NaCaBi (space group P4/nmm) was studied in r²SCAN+rVV10, where its cell volume equals 181.7 Å³, its number of atoms in the cell equals 6 and its volume per atom equals 30.29 Å³.
Pb2SnCd2Te5 (lead tin cadmium telluride) (space group R3m, rhombohedral) was studied in LDA, where its cell volume (hexagonal axes, Z = 3) equals 884.0 Å³.
Within HSE06, Lu2ZnZrO6 (lutetium zinc zirconium oxide) (space group R3, rhombohedral) is found to have a cell volume (hexagonal axes) of 381.9 Å³ and a number of formula units Z of 3.
Within r2SCAN, TlGa(SO4)2 (space group P321, trigonal) is found to have a cell volume (12 atoms) of 174.5 Å³.
Within rVV10, SnS (tin sulfide) (space group P21/m, monoclinic) is found to have a cell volume (4 atoms) of 102.4 Å³ and a volume per atom of 25.60 Å³.
CsRbHfF6 (cesium rubidium hafnium fluoride) (space group P3m1, trigonal) was studied in PBE, where its cell volume (Z = 1) equals 179.1 Å³.
Within r²SCAN+rVV10, Co2SbO6 (space group P-31m) is found to have a cell volume (Z = 1) of 83.97 Å³.
Within r²SCAN+rVV10, Pt3Ge2Sb (space group Cmcm, orthorhombic) is found to have a cell volume of 436.8 Å³ and a number of formula units Z of 4.
LiSrHoSe3 (lithium strontium holmium selenide) (space group C2/m, monoclinic) was studied in r²SCAN+rVV10, where its cell volume (24 atoms) equals 599.0 Å³.
ZnCdGa4O8 (zinc cadmium gallium oxide) (space group F-43m, cubic) was studied in PBEsol, where its cell volume equals 614.8 Å³ and its number of formula units Z equals 4.
HfZr2Co (space group Cmcm) was studied in r2SCAN, where its cell volume (Z = 4) equals 314.2 Å³.
Within r2SCAN, Hf3Co2Cu (space group P4/mmm) is found to have a cell volume (Z = 1) of 94.61 Å³.
Within PBEsol, Ra2SrWO6 (space group C2/m) is found to have a cell volume (20 atoms) of 321.0 Å³.
Within MS2, Sc2SeS (space group R-3m, rhombohedral) is found to have a cell volume (hexagonal axes) of 226.8 Å³, a number of formula units Z of 3 and a volume per atom of 18.90 Å³.
Mg3(BO3)(OH)3 (space group P63/m, hexagonal) was studied in r2SCAN, where its cell volume equals 220.5 Å³ and its number of atoms in the cell equals 26.
NaLuSe2 (sodium lutetium selenide) (space group R-3m, rhombohedral) was studied in HSE06, where its cell volume (hexagonal axes) equals 298.1 Å³, its number of atoms in the cell equals 12 and its volume per atom equals 24.84 Å³.
the Li-Ba-Sn compound Li2BaSn (space group Pmmn, orthorhombic) was studied in r²SCAN+rVV10, where its cell volume equals 224.0 Å³ and its number of formula units Z equals 2.
Within r²SCAN+U, CaMg2VO4 (space group R-3m) is found to have a cell volume (hexagonal axes) of 253.2 Å³, a number of atoms in the cell of 24 and a volume per atom of 10.55 Å³.
Ta2MoS6 (tantalum molybdenum sulfide) (space group P3m1, trigonal) was studied in rev-vdW-DF2, where its cell volume equals 169.3 Å³ and its number of atoms in the cell equals 9.
the Ti-Co-Ni-Al compound Ti2Co2NiAl (space group P2/m, monoclinic) was studied in r2SCAN, where its cell volume (Z = 1) equals 75.47 Å³.
Within HSE06, Al4Se4TeS (space group Pmm2, orthorhombic) is found to have a cell volume of 561.8 Å³ and a number of formula units Z of 2.
the Ti-Ru-Cu compound Ti2RuCu (space group P4/mmm, tetragonal) was studied in PBEsol, where its cell volume equals 56.26 Å³ and its number of atoms in the cell equals 4.
Mg4MoW3N8 (space group Imm2) was studied in SevenNet-0 (machine-learned potential), where its cell volume equals 316.5 Å³ and its number of formula units Z equals 2.
Within MACE-MPA-0 (machine-learned potential), WVO4 (tungsten vanadium oxide) (space group Cmmm, orthorhombic) (remark: doubtful: it relaxed to a cell whose proportions differ from the given one's by over 8%) is found to have a cell volume (12 atoms) of 138.6 Å³.
fluorite CdF2 (space group Fm-3m, cubic) was studied in r2SCAN, where its cell volume (12 atoms) equals 156.5 Å³.
NiTi2NbN5 (nickel titanium niobium nitride) (space group C2/m, monoclinic) was studied in r2SCAN, where its cell volume equals 783.4 Å³, its number of formula units Z equals 8 and its volume per atom equals 10.88 Å³.
Cu2BiAlOSe3 (space group P1) was studied in SevenNet-0 (machine-learned potential), where its cell volume equals 165.2 Å³ and its number of atoms in the cell equals 8.
Within r²SCAN+rVV10, Rb2CrF8 (space group Pnma) is found to have a cell volume of 627.4 Å³ and a number of formula units Z of 4.
TlICl4 (space group C2/c) was studied in r2SCAN, where its cell volume equals 967.7 Å³ and its number of formula units Z equals 4.
Within SevenNet-0 (machine-learned potential), the Li-Be-Sn compound Li2BeSn (space group F-43m, cubic) is found to have a cell volume of 237.2 Å³ and a number of atoms in the cell of 16.
rock-salt NbN was studied in r2SCAN, where its cell volume equals 88.09 Å³ and its number of formula units Z equals 4.
Within r2SCAN, Hf3Fe3Ga2Ge (hafnium iron gallium germanide) (space group P-62m, hexagonal) is found to have a cell volume of 142.2 Å³, a number of atoms in the cell of 9 and a volume per atom of 15.80 Å³.